Computed values

r²SCAN gives Ba3AgBiO6 in R-3c (remark: without LO-TO splitting) a highest zone-center phonon frequency of 549 cm⁻¹.

mBEEF gives TaMo3 in Immm (remark: doubtful: it includes the strain energy of another functional's geometry) a formation energy of -0.12 eV per atom.

r²SCAN gives SrPd7Sb2P2 in C2/m a resistivity times mean free path along worst axis of 26.5 ×10⁻¹⁶ Ω m².

r²SCAN predicts that a neutral N vacancy (site 2 of 2) in Zr8In2C3N3 in P-3m1 (48-atom cell) has a mean outward shift of the defect site's first shell of neighbours of 0.084 Å and a largest shift of a host atom of 0.089 Å.

r2SCAN+rVV10 predicts that CsGdHgSe3 in Cmcm (remark: without LO-TO splitting) has a highest zone-center phonon frequency of 196 cm⁻¹.

r²SCAN gives MgMnTi2O6 in R3 a density of 4.29 g/cm³, an energy above competing phases of 3 meV/atom and a cohesive energy of 6.17 eV/atom.

HSE06 gives face-centered cubic Sb a density of states within about 0.2 eV of the Fermi level of 0.602 states/eV per atom and a mean Fermi velocity of 16.16 10⁵ m/s.

r²SCAN predicts that Tl2Ag2F7 in Cmmm has a plasma frequency of 2.59 eV, a rms Fermi velocity of 6.10 ×10⁵ m/s, a resistivity times mean free path of 45.1 ×10⁻¹⁶ Ω m², a lowest plasma frequency of 1.41 eV, a highest plasma frequency of 3.18 eV and a resistivity times mean free path along best axis of 30.7 ×10⁻¹⁶ Ω m².

r2SCAN+rVV10 predicts that the bismuth oxyiodide monolayer/copper(100) interface has a unrelaxed work of separation of 0.592 J/m², a spacing of 2.60 Å, a work function of the contact of 4.63 eV and a change of vacuum level on adding the sheet of -0.396 eV.

HSE06+SOC predicts that Mg2HfTiN4 in P2/m has a undoped Seebeck coefficient (best conducting, 900 K) of -232 μV/K, a undoped Seebeck coefficient (second, 900 K) of -114 μV/K and a undoped Seebeck coefficient (third, 900 K) of -370 μV/K.

HSE06+SOC predicts that Ge0.84375Si0.15625/Ge0.5Si0.5 on Ge(001) has an electron barrier from the first layer into the second of -0.366 eV, a hole barrier from the first layer into the second of 0.190 eV, a calculated first layer's gap of 0.844 eV and a calculated second layer's gap of 0.668 eV.

r²SCAN predicts that the (010) face of KVO2(SeO4)·H2O in P21/c has a surface energy of 0.32 J/m².

r²SCAN gives RhIr2Zn5 in I4/mmm a plasma frequency of 4.73 eV, a rms Fermi velocity of 6.50 ×10⁵ m/s, a resistivity times mean free path of 14.8 ×10⁻¹⁶ Ω m², a lowest plasma frequency of 3.85 eV, a highest plasma frequency of 5.12 eV and a resistivity times mean free path along best axis of 12.9 ×10⁻¹⁶ Ω m².

HSE06+SOC gives free holes in AgIn3Se5 in P1 a highest power factor over relaxation time (300 K) of 7.7 ×10¹⁰ W/(m K² s), a highest power factor over relaxation time (600 K) of 22 ×10¹⁰ W/(m K² s) and a highest power factor over relaxation time (900 K) of 35 ×10¹⁰ W/(m K² s).

r²SCAN predicts that La3Zn4Si4 in Immm has an interband ε2 (0.5 eV) of 28, an interband ε2 (0.75 eV) of 27, an interband ε2 (1 eV) of 27, an interband ε2 (1.25 eV) of 28, an interband ε2 (1.5 eV) of 23 and an interband ε2 (2 eV) of 19.

r²SCAN predicts that NbMnAs in Pnma has a resistivity times mean free path along worst axis of 28.8 ×10⁻¹⁶ Ω m².

r2SCAN+U predicts that HfTiMoO6 in P42nm has a largest spin moment within a sphere of 1.12 μB and a best other order less best altermagnet of -3.9 meV per magnetic atom.

HISS predicts that CrPd5P in P4/mmm has a density of states within about 0.4 eV of the Fermi level of 0.227 states/eV per atom, a spin polarisation near the Fermi level of 31.69 % and a largest spin moment on one atom of 3.593 μB.

LDA gives α-V2O5 in Pmmn (+1.5% biaxial strain in the (100) plane) (remark: doubtful: it relaxed to a cell whose proportions differ from the given one's by over 8%) an energy relative to the unstrained cell of 2.792 meV/atom and a mean in-plane stress, positive in tension of 2.418 GPa.

r2SCAN+U+rVV10 predicts that FeTeBr7 in P1 has a mean Bader charge (Fe) of 1.41 e, a mean Bader charge (Te) of 1.43 e and a mean Bader charge (Br) of -0.41 e.

r2SCAN+SOC predicts that Cr5Si3B in P63/mcm has a magnetic anisotropy constant of 0.66 MJ/m³, a magnetic anisotropy energy of 0.082 meV per magnetic atom, a magnetic anisotropy field of 2.7 T, a magnetic hardness parameter of 1.47, a bound on the energy product of 76 kJ/m³ and a spin magnetisation of 0.62 T.

HSE06 gives TaZr4Zn3 in P4/mmm a density of states within about 0.2 eV of the Fermi level of 0.655 states/eV per atom.

PBEsol gives HfCuRhIn in F-43m a calculated band gap of 0.00 eV.

r2SCAN+rVV10 predicts that K2SiAs2 in Ibam has a density of 2.94 g/cm³, an energy above competing phases of -87 meV/atom and a cohesive energy of 3.14 eV/atom.

r²SCAN gives BaCaMg2Sn2 in P-3m1 a bulk modulus of 37 GPa.

r2SCAN+rVV10 gives KZnSb in P-6m2 a shear modulus of 20.6 GPa, a Young's modulus of 50.4 GPa, a Poisson ratio of 0.22, a density of 4.07 g/cm³, a hydrostatic bulk modulus of 26.2 GPa and a universal anisotropy index of 2.0.

r2SCAN+U+rVV10 shifted to the HSE06 gap gives TiVBr6 in P-31m a refractive index at long wavelengths of 2.38, an electronic permittivity of 5.69, a birefringence at long wavelengths of 0.654, a birefringence at 589 nm of 2.046, an onset of direct absorption at 1 per μm of 1.45 eV and a calculated onset above band gap of 0.01 eV.

r²SCAN predicts that Ag14Sn2Se9 in P-1 has a nearest neighbours (Ag–Se) of 2.59 Å and a nearest neighbours (Sn–Se) of 2.71 Å.

r²SCAN gives Zn2TeS in P-4m2 an energy above hull of 68 meV/atom, a cohesive energy of 2.75 eV/atom, a density of 5.06 g/cm³ and a formation energy with spin-orbit coupling of -0.702 eV/atom.

HSE06 gives Li on Ga's site next to Sn on Ga's site in wurtzite GaN in P63mc (remark: shallow levels aren't counted) a highest stable charge of 1 e and a lowest stable charge of -1 e.

HSE06+SOC gives electrons in Mg2ZrO4 in C2/m a highest power factor over relaxation time (with a coefficient of at least 100 microvolt per K, 300 K) of 4.3 ×10¹⁰ W/(m K² s) and a highest power factor over relaxation time (with a coefficient of at least 100 microvolt per K, 600 K) of 16 ×10¹⁰ W/(m K² s).

r²SCAN predicts that HfZrNi4Al2 in P-6m2 has an electrons per atom (filled shells, Hf 5d) of 3.1, a band centre from the Fermi level (filled shells, Hf 5d) of -2.54 eV, an electrons per atom (filled shells, Zr 4d) of 3.1, a band centre from the Fermi level (filled shells, Zr 4d) of -2.34 eV, an electrons per atom (filled shells, Ni 3d) of 8.8 and a band centre from the Fermi level (filled shells, Ni 3d) of -2.11 eV.